Calculations on C53H47 glass (ρ = 1.506 g/cm³) with r²SCAN+rVV10 (remark: a learned potential made the glass; this method failed its lab check; its conductivities tend to be low) yield a Allen-Feldman thermal conductivity (600 K) of 0.858 W/(m K).
With r²SCAN+rVV10, we obtain for amorphous B63H18N12C7 at 1.759 g/cm³ (remark: a learned potential made the glass; this method failed its lab check; its conductivities tend to be low) a Allen-Feldman thermal conductivity (600 K) of 1.36 W/(m K).
Calculations on HfO2–Ta2O5 glass (87.6 mol% HfO2, 12.4 mol% Ta2O5) with r²SCAN+rVV10 (remark: a learned potential made the glass; this method failed its lab check; its conductivities tend to be low) yield a Allen-Feldman thermal conductivity (100 K) of 0.396 W/(m K), a Allen-Feldman thermal conductivity (150 K) of 0.545 W/(m K), a Allen-Feldman thermal conductivity (200 K) of 0.660 W/(m K), a Allen-Feldman thermal conductivity (250 K) of 0.746 W/(m K), a Allen-Feldman thermal conductivity (400 K) of 0.888 W/(m K) and a Allen-Feldman thermal conductivity (500 K) of 0.933 W/(m K).
With r²SCAN+rVV10, we obtain for amorphous Hf58Si24La18 oxide (remark: a learned potential made the glass; this method failed its lab check; its conductivities tend to be low) a Allen-Feldman thermal conductivity (600 K) of 0.812 W/(m K).